Simulation summary

When VTiSi2 (space group Cmmm, No. 65) is calculated with DFT (PBE), the unit cell volume is 110.4 Å³ and the number of atoms in the cell is 8. We ran OFR2 on Mn4Cr3Ru (space group Pmmm, No. 47) (remark: doubtful) and found that its unit cell volume (Z = 1) is 98.69 Å³ and its volume per atom is 12.34 Å³.